DFT results

Calculations on Mg2GaBiO6 (R3, no. 146) with AM05 yield a volume of the conventional unit cell (hexagonal axes) of 331.2 Å³, a number of formula units Z of 3 and a volume per atom of 11.04 Å³.
With r²SCAN+rVV10, we obtain for Mg2CdAs2 (P3m1) a cell volume V of 107.4 Å³ and a number of formula units Z of 1.
Calculations on In4BPAs4 (Imm2, no. 44) with r²SCAN yield a volume of the conventional unit cell of 492.7 Å³ and a number of atoms in the cell of 20.
Calculations on Ga3Al2PAs4 (R3m) with GGA-PBE yield a unit-cell volume (hexagonal axes) of 692.7 Å³ and a number of atoms in the cell of 30.
With PW91, we obtain for NiPtAl (I4mm, no. 107) a volume of the unit cell of 79.87 Å³ and a number of atoms in the cell of 6.
With GGA-PBE, we obtain for CoNiSi4 (R-3m) a unit cell volume (hexagonal axes) of 234.2 Å³ and a number of atoms in the cell of 18.
With r²SCANh, we obtain for Sc16W15N48Te (R3, no. 146) a conventional cell volume (hexagonal axes) of 2762 Å³ and a number of formula units Z of 3.
With HSE03, we obtain for VIrGa (I4mm, no. 107) a cell volume V (Z = 2) of 82.23 Å³.
Calculations on BaMnS3 (P63/mmc) with PET-OMat-S (machine-learned potential) yield a cell volume of 222.3 Å³ and a number of atoms in the cell of 10.
Calculations on CaSn2S3 (I4/mmm, no. 139) with r²SCAN yield a volume of the conventional unit cell (Z = 2) of 291.1 Å³.
Calculations on Fe2CoPt2MnNi2 (C2/m, no. 12) with GGA-PBE yield a unit cell volume (Z = 2) of 205.4 Å³.
Calculations on Y4SnSbS2 (P2/m, no. 10) with HSE yield a conventional cell volume (8 atoms) of 203.0 Å³.